crystal & symmetry & method & compression modulus [GPa] \\
\hline
ScFePt6 & P4/mmm & r2SCAN & 232 \\